First-principles data

When MnTaS4 in P2/m is calculated with r2SCAN+rVV10, the ħω_p is 2.26 eV, the square root of the mean-square Fermi velocity is 3.70 ×10⁵ m/s, the resistivity–mean free path product (ρλ) is 38.4 ×10⁻¹⁶ Ω m², the lowest Drude plasma frequency is 1.04 eV, the ħω_p (max) is 2.97 eV and the product of resistivity and electron mean free path along the most favourable axis is 22.8 ×10⁻¹⁶ Ω m².
When Y4GeSiC in Cmcm, #63 is calculated with r2SCAN, the ħω_p is 1.37 eV, the square root of the mean-square Fermi velocity is 4.87 ×10⁵ m/s, the resistivity–mean free path product (ρλ) is 136 ×10⁻¹⁶ Ω m², the lowest Drude plasma frequency is 1.35 eV, the ħω_p (max) is 1.40 eV and the product of resistivity and electron mean free path along the most favourable axis is 132 ×10⁻¹⁶ Ω m².
We ran r2SCAN on WMnRhIr in Pmmm and found that its ħω_p is 5.51 eV, its square root of the mean-square Fermi velocity is 4.36 ×10⁵ m/s, its resistivity–mean free path product (ρλ) is 8.30 ×10⁻¹⁶ Ω m², its lowest Drude plasma frequency is 5.35 eV, its ħω_p (max) is 5.76 eV and its product of resistivity and electron mean free path along the most favourable axis is 7.58 ×10⁻¹⁶ Ω m².
When KNa2ZnF6 in P2_1/c, #14 is calculated with r2SCAN, the ħω_p is 0.24 eV, the square root of the mean-square Fermi velocity is 0.33 ×10⁵ m/s, the resistivity–mean free path product (ρλ) is 302 ×10⁻¹⁶ Ω m², the lowest Drude plasma frequency is 0.21 eV, the ħω_p (max) is 0.27 eV and the product of resistivity and electron mean free path along the most favourable axis is 270 ×10⁻¹⁶ Ω m².
We ran r2SCAN on Ti3TaRh in C2/m and found that its ħω_p is 3.58 eV, its square root of the mean-square Fermi velocity is 2.76 ×10⁵ m/s, its resistivity–mean free path product (ρλ) is 11.3 ×10⁻¹⁶ Ω m², its lowest Drude plasma frequency is 2.38 eV, its ħω_p (max) is 5.07 eV and its product of resistivity and electron mean free path along the most favourable axis is 5.88 ×10⁻¹⁶ Ω m².
When ordered La4Sb1.5As1.5 in C2, #5 is calculated with r2SCAN+rVV10, the ħω_p is 1.74 eV, the square root of the mean-square Fermi velocity is 1.91 ×10⁵ m/s, the resistivity–mean free path product (ρλ) is 33.2 ×10⁻¹⁶ Ω m², the lowest Drude plasma frequency is 1.51 eV, the ħω_p (max) is 1.92 eV and the product of resistivity and electron mean free path along the most favourable axis is 28.3 ×10⁻¹⁶ Ω m².
When Ca2Pd3Al5 in Ibam is calculated with r2SCAN, the ħω_p is 3.46 eV, the square root of the mean-square Fermi velocity is 4.55 ×10⁵ m/s, the resistivity–mean free path product (ρλ) is 20.0 ×10⁻¹⁶ Ω m², the lowest Drude plasma frequency is 3.36 eV, the ħω_p (max) is 3.54 eV and the product of resistivity and electron mean free path along the most favourable axis is 19.1 ×10⁻¹⁶ Ω m².
We ran r2SCAN on Re3Pd in P63/mmc and found that its ħω_p is 4.81 eV, its square root of the mean-square Fermi velocity is 6.25 ×10⁵ m/s, its resistivity–mean free path product (ρλ) is 14.4 ×10⁻¹⁶ Ω m², its lowest Drude plasma frequency is 4.19 eV, its ħω_p (max) is 5.87 eV and its product of resistivity and electron mean free path along the most favourable axis is 10.4 ×10⁻¹⁶ Ω m².